Computed values

r2SCAN run on L10 PdAg (space group P4/mmm) finished: total magnetic moment per formula unit = 0.00 μB
r2SCAN+D4 run on Tm(OH)2Cl (space group Pnma) (remark: 4f moments left out) finished: total magnetization = 0.00 μB per formula unit
r2SCAN run on Th3Pt5 (space group P-62m) finished: magnetic moment per formula unit = 0.00 μB
r2SCAN+rVV10 run on Rb4SnGeSi2 (space group I-4) finished: net moment per formula unit = 0.00 μB
PBE run on TaNbCo4 (space group P-6m2) (remark: doubtful) finished: magnetic moment = 0.17 μB per formula unit
r2SCAN run on CaMn2GeN4 (space group Pm) finished: magnetic moment per formula unit = 0.00 μB
HSE06 run on cubic SrVO3 (space group Pm-3m) (remark: doubtful) finished: total spin moment = 1.0 μB per formula unit
PBEsol run on Fe2PtPdNi8 (space group P2/m) (remark: another spin order may be lower) finished: net magnetic moment = 11.53 μB/formula unit
r2SCAN run on V2NH (space group R-3m) finished: net magnetic moment = 0.00 μB/formula unit
r2SCAN run on Cr3Fe3Ge2C (space group Amm2) finished: total magnetic moment = 0.00 μB per formula unit
r2SCAN run on Hf2Ta4Rh5Ir2Sb7 (space group P1) finished: net moment per formula unit = 0.00 μB
HSEsol run on Ta4C3N (space group Pm-3m) finished: magnetic moment per formula unit = 0.00 μB
r2SCAN run on Th2FeOs3 (space group P6_3/mmc) finished: magnetic moment = 0.00 μB/formula unit
r2SCAN run on IrCoCuAl (space group F-43m) (remark: another spin order may be lower) finished: total magnetic moment per formula unit = 1.42 μB
r2SCAN run on Y8Pd2Pt (space group C2/m) finished: total magnetic moment per formula unit = 0.66 μB
optB86b-vdW run on MoSBr (space group F-43m) finished: total spin moment = 0.00 μB/formula unit
PBE run on Ca2(CO3)F2 (space group Ama2) finished: magnetic moment per formula unit = 0.00 μB
r2SCAN run on Sc12C5N (space group C2/m) (remark: the magnetic order is undecided) finished: total magnetic moment = 0.49 μB/formula unit
r2SCAN run on BaMnRuP2 (space group P4/mmm) finished: magnetic moment = 0.00 μB/formula unit
PBEsol run on Mn8Al (space group I4/mmm) (remark: another spin order may be lower) finished: total spin moment = 5.17 μB/formula unit
PBE run on NaPrTe2 (space group R-3m) (remark: 4f moments left out) finished: magnetic moment per formula unit = 0.00 μB
r2SCAN run on CoGa15Si16O48 (space group P31m) (remark: the magnetic order is undecided) finished: net magnetic moment = 2.00 μB/formula unit
r2SCAN+rVV10 run on ScIrS3 (space group C2/m) finished: net magnetisation per formula unit = 0.00 Bohr magnetons
r2SCAN+rVV10 run on TlPb2O2Cl3 (space group C2/m) finished: magnetic moment = 0.00 μB/formula unit
PBEsol run on HgMn3STe3 (space group Amm2) (remark: not the ground state) finished: total spin moment = 14.51 μB/formula unit
r2SCAN+U run on KCuScF6 (space group C2) finished: total magnetic moment per formula unit = 1.00 μB
r2SCAN+rVV10 run on BaHgO2 (space group P6_322) finished: magnetic moment per formula unit = 0.00 μB
BEEF-vdW run on Mn3InGaAl (space group Pm) (remark: another spin order may be lower) finished: net magnetisation per formula unit = 8.26 Bohr magnetons
PBEsol run on K2MnCl5Br (space group I4mm) (remark: another spin order may be lower) finished: total spin moment = 3.00 μB/formula unit
r2SCAN+U run on AgCoF3 (space group R-3) (remark: the magnetic order is undecided) finished: total magnetic moment per formula unit = 3.0 μB
LDA run on D022 VPt3 (space group I4/mmm) finished: total spin moment = 0.00 μB per formula unit
r2SCAN run on Ti2Pt3 (space group Cmcm) finished: magnetic moment = 0.00 μB per formula unit